Simulation summary

Sm2Pd2Pb (space group P4/mbm) by DFT-r2SCAN → Pb 6p PDOS per atom integrated over occupied states 2.8, Pb 6p-band center vs. EF (occupied states) -2.39 eV
Hf6Al6N (space group #227) by DFT-r2SCAN → Hf 5d PDOS per atom integrated over occupied states 3.0, Hf 5d-band center vs. EF (occupied states) -1.90 eV, Al 3p PDOS per atom integrated over occupied states 2.3, Al 3p-band center vs. EF (occupied states) -3.52 eV, N 2p PDOS per atom integrated over occupied states 4.1, N 2p-band center vs. EF (occupied states) -4.65 eV
YbMgH4 (space group #36) by DFT-r2SCAN → Yb 5d PDOS per atom integrated over occupied states 1.9, occupied Yb 5d band center relative to the valence band maximum -5.13 eV, Yb 4f PDOS per atom integrated over occupied states 13.8, occupied Yb 4f band center relative to the valence band maximum -0.23 eV, H 1s PDOS per atom integrated over occupied states 1.3, occupied H 1s band center relative to the valence band maximum -5.28 eV
Na3Mn2CrTe6 (space group #12) by r2SCAN+rVV10 → Te 5p PDOS per atom integrated over occupied states 4.8, Te 5p-band center vs. EF (occupied states) -2.61 eV
YbCoB5O10 (space group #14) by r2SCAN+U → B 2p PDOS per atom integrated over occupied states 1.1, occupied B 2p band center relative to the valence band maximum -5.75 eV, O 2p PDOS per atom integrated over occupied states 4.9, occupied O 2p band center relative to the valence band maximum -3.61 eV
Zr2FeIr3 (space group R-3m) by DFT-r2SCAN → Zr 4d PDOS per atom integrated over occupied states 3.0, Zr 4d-band center vs. EF (occupied states) -2.81 eV, Fe 3d PDOS per atom integrated over occupied states 6.5, Fe 3d-band center vs. EF (occupied states) -3.43 eV, Ir 5d PDOS per atom integrated over occupied states 7.9, Ir 5d-band center vs. EF (occupied states) -3.49 eV
SrCuAgSb2 (space group #119) by r2SCAN+rVV10 → Sb 5p PDOS per atom integrated over occupied states 4.2, Sb 5p-band center vs. EF (occupied states) -3.42 eV
costibite CoSbS by DFT-r2SCAN → Co 3d PDOS per atom integrated over occupied states 7.9, Co 3d-band center vs. EF (occupied states) -2.11 eV, Sb 5s PDOS per atom integrated over occupied states 1.7, Sb 5s-band center vs. EF (occupied states) -9.79 eV, Sb 5p PDOS per atom integrated over occupied states 3.1, Sb 5p-band center vs. EF (occupied states) -4.05 eV
LaCu2GaGe (space group #129) by DFT-r2SCAN → Ga 4s PDOS per atom integrated over occupied states 1.2, Ga 4s-band center vs. EF (occupied states) -6.33 eV, Ga 4p PDOS per atom integrated over occupied states 2.4, Ga 4p-band center vs. EF (occupied states) -2.86 eV, Ge 4s PDOS per atom integrated over occupied states 1.4, Ge 4s-band center vs. EF (occupied states) -8.71 eV
LuBiO4 (space group P21/c) by DFT-r2SCAN → Lu 5d PDOS per atom integrated over occupied states 1.1, occupied Lu 5d band center relative to the valence band maximum -2.40 eV, Lu 4f PDOS per atom integrated over occupied states 14, occupied Lu 4f band center relative to the valence band maximum -1.55 eV, Bi 6s PDOS per atom integrated over occupied states 1.0, occupied Bi 6s band center relative to the valence band maximum -8.70 eV
NaAuS4O14 (space group #14) by DFT-r2SCAN → Au 5d PDOS per atom integrated over occupied states 8.9, occupied Au 5d band center relative to the valence band maximum -3.30 eV, S 3p PDOS per atom integrated over occupied states 1.4, occupied S 3p band center relative to the valence band maximum -6.32 eV, O 2p PDOS per atom integrated over occupied states 4.8, occupied O 2p band center relative to the valence band maximum -2.95 eV
Tl3MnPu2Se6 (space group #12) by r2SCAN+rVV10 → Pu 5f PDOS per atom integrated over occupied states 5.2, Pu 5f-band center vs. EF (occupied states) -1.32 eV, Se 4p PDOS per atom integrated over occupied states 4.5, Se 4p-band center vs. EF (occupied states) -2.64 eV
Ir2InB (space group #44) by DFT-r2SCAN → B 2p PDOS per atom integrated over occupied states 2.4, B 2p-band center vs. EF (occupied states) -5.06 eV
La6NiRhIn2 (space group P-1) by DFT-r2SCAN → Rh 4d PDOS per atom integrated over occupied states 8.2, Rh 4d-band center vs. EF (occupied states) -3.32 eV, In 5s PDOS per atom integrated over occupied states 1.3, In 5s-band center vs. EF (occupied states) -5.00 eV, In 5p PDOS per atom integrated over occupied states 2.4, In 5p-band center vs. EF (occupied states) -0.94 eV
Cr4As3 (space group #8) by DFT-r2SCAN → Cr 3d PDOS per atom integrated over occupied states 5.0, Cr 3d-band center vs. EF (occupied states) -2.40 eV, As 4s PDOS per atom integrated over occupied states 1.6, As 4s-band center vs. EF (occupied states) -11.72 eV, As 4p PDOS per atom integrated over occupied states 3.9, As 4p-band center vs. EF (occupied states) -3.80 eV
TiTaNb4 (space group #12) by DFT-r2SCAN → Ti 3d PDOS per atom integrated over occupied states 2.8, Ti 3d-band center vs. EF (occupied states) -1.18 eV, Ta 5d PDOS per atom integrated over occupied states 3.9, Ta 5d-band center vs. EF (occupied states) -1.69 eV, Nb 4d PDOS per atom integrated over occupied states 4.3, Nb 4d-band center vs. EF (occupied states) -1.65 eV